Ba2ZnSc(BO3)3 in P-1, at 300 K by DFT (r2SCAN) -> cubic anharmonic force as a percentage of the harmonic force at classical thermal displacements 14, 100 × τ_4ph⁻¹/τ_total⁻¹ for heat-carrying modes 8, 100 × κC/(κP + κC) 14
GeSe in R-3m, at 600 K by r2SCAN+rVV10 -> cubic anharmonic force as a percentage of the harmonic force at classical thermal displacements 28, 100 × τ_4ph⁻¹/τ_total⁻¹ for heat-carrying modes 12, 100 × κC/(κP + κC) 5
Ni3(BO3)2 in Pnnm, at 300 K by r2SCAN+U -> cubic anharmonic force as a percentage of the harmonic force at classical thermal displacements 14, 100 × τ_4ph⁻¹/τ_total⁻¹ for heat-carrying modes 4, 100 × κC/(κP + κC) 3
SrFe3(P2O7)2 in P21/c, at 300 K by r2SCAN+U -> cubic anharmonic force as a percentage of the harmonic force at classical thermal displacements 13, 100 × τ_4ph⁻¹/τ_total⁻¹ for heat-carrying modes 6, 100 × κC/(κP + κC) 15
K2ThSeS2 in C2/m, at 300 K by r2SCAN+rVV10 -> cubic anharmonic force as a percentage of the harmonic force at classical thermal displacements 20, 100 × τ_4ph⁻¹/τ_total⁻¹ for heat-carrying modes 14, 100 × κC/(κP + κC) 9
MgCr5S8 in I-4m2, at 600 K by DFT (r2SCAN) -> cubic anharmonic force as a percentage of the harmonic force at classical thermal displacements 23, 100 × τ_4ph⁻¹/τ_total⁻¹ for heat-carrying modes 8, 100 × κC/(κP + κC) 6
Sr3AlN3 in P63/m, at 300 K by DFT (r2SCAN) -> cubic anharmonic force as a percentage of the harmonic force at classical thermal displacements 17, 100 × τ_4ph⁻¹/τ_total⁻¹ for heat-carrying modes 8, 100 × κC/(κP + κC) 4
YWN3 in Ama2, at 600 K by DFT (r2SCAN) -> cubic anharmonic force as a percentage of the harmonic force at classical thermal displacements 18, 100 × τ_4ph⁻¹/τ_total⁻¹ for heat-carrying modes 10, 100 × κC/(κP + κC) 13